DFT results

Within r2SCAN+rVV10, quasi-harmonic to first order, at constant pressure, with the electrons' part, if any, Rh3Tl2S2 (R-3m) is found to have a constant-pressure heat capacity Cp at 300 K computed with the r2SCAN functional of 169.4 J/(mol K).
LaOS (Cmce) was studied in r2SCAN, where its phonon entropy at 50 K equals 6.6 J/(mol K), its phonon entropy at 100 K equals 24.0 J/(mol K), its phonon entropy at 200 K equals 57.0 J/(mol K), its phonon entropy at 298 K equals 81.6 J/(mol K), its phonon entropy at 600 K equals 130.5 J/(mol K) and its phonon entropy at 1000 K equals 167.7 J/(mol K).
ordered Hf0.5Zr0.5Rh (Amm2) was studied in r2SCAN, where its E_hull equals 54 meV/atom, its E_coh equals 6.61 eV/atom, its N(EF) equals 0.62 per eV per atom, its bare electronic specific heat coefficient γ equals 2.92 mJ/(mol K²), its volumetric mass density equals 11.11 g/cm3 and its energy of formation including the spin-orbit interaction equals -0.876 eV/atom.
Au3InGaSn (P21/m) was studied in r2SCAN, where its E_hull equals 33 meV/atom, its E_coh equals 3.31 eV/atom, its N(EF) equals 0.30 per eV per atom, its bare electronic specific heat coefficient γ equals 4.26 mJ/(mol K²), its volumetric mass density equals 12.12 g/cm3 and its energy of formation including the spin-orbit interaction equals -0.190 eV/atom.
Within r2SCAN, La12Cu5Al (Immm) is found to have an E_hull of 41 meV/atom, an E_coh of 4.01 eV/atom, a N(EF) of 1.16 per eV per atom, a bare electronic specific heat coefficient γ of 49.3 mJ/(mol K²) and a volumetric mass density of 6.24 g/cm3.
La3Ag4Al2 (C2/m) was studied in r2SCAN, where its E_hull equals 40 meV/atom, its E_coh equals 3.74 eV/atom, its N(EF) equals 0.82 per eV per atom, its bare electronic specific heat coefficient γ equals 17.37 mJ/(mol K²) and its volumetric mass density equals 6.80 g/cm3.
Within r2SCAN, La6Ru2Ir (C2/m) is found to have an E_hull of 101 meV/atom, an E_coh of 5.15 eV/atom, a N(EF) of 0.80 per eV per atom, a bare electronic specific heat coefficient γ of 17.10 mJ/(mol K²), a volumetric mass density of 7.93 g/cm3 and an energy of formation including the spin-orbit interaction of -0.332 eV/atom.
NaTi2O4 (Fd-3m) was studied in PBEsol+DMFT, where its Sommerfeld coefficient equals 12.915 mJ/(mol K²).
Cu2HgSnTe2Se2 (C2) was studied in r2SCAN+rVV10, where its E_hull equals 23 meV/atom, its E_coh equals 3.09 eV/atom, its N(EF) equals 0.011 per eV per atom, its bare electronic specific heat coefficient γ equals 0.24 mJ/(mol K²), its volumetric mass density equals 6.63 g/cm3 and its energy of formation including the spin-orbit interaction equals -0.234 eV/atom.
Within PBEsol+DMFT, VRe (Pm-3m) is found to have a Sommerfeld coefficient of 2.826 mJ/(mol K²).
Within r2SCAN, Y2Pt6CuB (R-3m) is found to have an E_hull of 72 meV/atom, an E_coh of 6.11 eV/atom, a N(EF) of 0.39 per eV per atom, a bare electronic specific heat coefficient γ of 9.1 mJ/(mol K²), a volumetric mass density of 13.58 g/cm3 and an energy of formation including the spin-orbit interaction of -0.843 eV/atom.
Within r2SCAN, VPdAu2 (P21/m) is found to have an E_coh of 4.06 eV/atom, a N(EF) of 0.50 per eV per atom, a bare electronic specific heat coefficient γ of 4.68 mJ/(mol K²), a volumetric mass density of 14.18 g/cm3 and an energy of formation including the spin-orbit interaction of -0.165 eV/atom.
Within PBEsol+DMFT, ZrTiSe3Te (Cm) (under 1.5 GPa) is found to have a Sommerfeld coefficient of 2.604 mJ/(mol K²).
Within r2SCAN+rVV10, Pa2N3Cl (C2/m) is found to have a phonon entropy at 50 K of 12.6 J/(mol K), a phonon entropy at 100 K of 42.0 J/(mol K), a phonon entropy at 200 K of 98.4 J/(mol K), a phonon entropy at 298 K of 142.8 J/(mol K), a phonon entropy at 600 K of 235.2 J/(mol K) and a phonon entropy at 1000 K of 309.0 J/(mol K).
Tl2FeRhO6 (R3) was studied in r2SCAN+U, where its E_hull equals 62 meV/atom, its N(EF) equals 0.03 per eV per atom, its bare electronic specific heat coefficient γ equals 0.6 mJ/(mol K²), its volumetric mass density equals 9.39 g/cm3 and its energy of formation including the spin-orbit interaction equals -1.067 eV/atom.
Within r2SCAN, NbB (Pnma) is found to have a lowest zone-center optical phonon frequency (negative if imaginary) of 207.5 cm^-1, an αV/3 (300 K) of 4.898 ppm/K, an average Grüneisen parameter at 300 K of 1.505, a Cp at 300 K of 36.96 J/(mol K) and an entropy at 298.15 K of 31.16 J/(mol K). Measurements on NbB (Cmcm) find a standard entropy of 8.91 cal/(mol K) (298 K). Measurements on NbB (δ, CrB type, Cmcm) find a linear thermal expansion coefficient of 12.9 10⁻⁶/K.
ordered Mg0.5Zn0.5Ag3 (P-6m2) was studied in r2SCAN, where its E_hull equals 17 meV/atom, its E_coh equals 2.61 eV/atom, its N(EF) equals 0.23 per eV per atom, its bare electronic specific heat coefficient γ equals 2.16 mJ/(mol K²) and its volumetric mass density equals 9.03 g/cm3.
Sr3Ca5Mn4Fe4O24 (Cm) was studied in r2SCAN+U, where its E_hull equals 33 meV/atom, its N(EF) equals 0.10 per eV per atom, its bare electronic specific heat coefficient γ equals 9.6 mJ/(mol K²) and its volumetric mass density equals 4.94 g/cm3.
Within r2SCAN, Y3RuGe3 (C2/m) is found to have an E_hull of 0.0 meV/atom, an E_coh of 5.24 eV/atom, a N(EF) of 0.42 per eV per atom, a bare electronic specific heat coefficient γ of 6.93 mJ/(mol K²) and a volumetric mass density of 6.54 g/cm3.
Within r2SCAN, BaZn3P3 (Pm-3n) is found to have an E_hull of 58 meV/atom, an E_coh of 3.00 eV/atom, a N(EF) of 0.15 per eV per atom, a bare electronic specific heat coefficient γ of 2.45 mJ/(mol K²) and a volumetric mass density of 4.72 g/cm3.
Ba2TaNbO6 (Fm-3m) was studied in r2SCAN, where its E_hull equals 18 meV/atom, its E_coh equals 6.69 eV/atom, its N(EF) equals 0.29 per eV per atom, its bare electronic specific heat coefficient γ equals 6.8 mJ/(mol K²), its volumetric mass density equals 7.77 g/cm3 and its energy of formation including the spin-orbit interaction equals -3.139 eV/atom.
BaSbO2Cl (Cmcm) was studied in r2SCAN, where its phonon entropy at 50 K equals 18.5 J/(mol K), its phonon entropy at 100 K equals 53.5 J/(mol K), its phonon entropy at 200 K equals 109.5 J/(mol K), its phonon entropy at 298 K equals 150.0 J/(mol K), its phonon entropy at 600 K equals 230.5 J/(mol K) and its phonon entropy at 1000 K equals 293.0 J/(mol K).
Ta3VGa4 (Cm) was studied in PBEsol+DMFT, where its Sommerfeld coefficient equals 7.648 mJ/(mol K²).
K2Pt(CN)4 (Pccn) was studied in r2SCAN, where its phonon entropy at 50 K equals 47 J/(mol K), its phonon entropy at 100 K equals 113 J/(mol K), its phonon entropy at 200 K equals 217 J/(mol K), its phonon entropy at 298 K equals 294 J/(mol K), its phonon entropy at 600 K equals 450 J/(mol K) and its phonon entropy at 1000 K equals 574 J/(mol K).
Ti5Nb4Al (P4/mmm) (on the lattice of Ti5W4Al) was studied in PBEsol+DMFT, where its Sommerfeld coefficient equals 45.77 mJ/(mol K²).
Within PBEsol+DMFT at 600 K with a fixed double counting, Ti6Mn6Fe3Ga2Si (P-3m1) (double counting: fixed, bands: pbesol, kelvin: 600) is found to have a magnetic-ion share of the DMFT DOS at the gap edge where that share is smaller (0 if gapless or if a wide band sets the gap) of 0.00 % and an electronic heat capacity coefficient by DMFT of 175 mJ/(mol K²).
Within r2SCAN, Sr3Ag2In9 (Immm) is found to have an E_hull of 2 meV/atom, an E_coh of 2.77 eV/atom, a N(EF) of 0.24 per eV per atom, a bare electronic specific heat coefficient γ of 7.8 mJ/(mol K²) and a volumetric mass density of 6.78 g/cm3.
Within PBEsol+DMFT, PdO2F5 (P1) (under 1 GPa) is found to have a Sommerfeld coefficient of 37.256 mJ/(mol K²).
Within r2SCAN, La2RuPd3Ge4 (P-4m2) is found to have an E_hull of 19 meV/atom, an E_coh of 5.03 eV/atom, a N(EF) of 0.41 per eV per atom, a bare electronic specific heat coefficient γ of 9.8 mJ/(mol K²) and a volumetric mass density of 8.57 g/cm3.
Within r2SCAN, Ca3Au9Si2 (Pnnm) is found to have an E_hull of 0.0 meV/atom, an E_coh of 3.91 eV/atom, a N(EF) of 0.33 per eV per atom, a bare electronic specific heat coefficient γ of 10.9 mJ/(mol K²), a volumetric mass density of 11.62 g/cm3 and an energy of formation including the spin-orbit interaction of -0.604 eV/atom.
Within PBEsol+DMFT, CrB (Cmcm) (+2.25% shear strain between [001] and [010]) is found to have a Sommerfeld coefficient of 4.090 mJ/(mol K²).
Mn2Fe4Ge2C (Fmmm) was studied in r2SCAN, where its E_hull equals 135 meV/atom, its E_coh equals 4.47 eV/atom, its N(EF) equals 0.40 per eV per atom, its bare electronic specific heat coefficient γ equals 8.46 mJ/(mol K²) and its volumetric mass density equals 7.48 g/cm3.